ZnCdS2(100) (P-4m2, No. 115), t_film = 9.8 Å / Stillinger-Weber (force field) / surface energy: 1.0 J/m²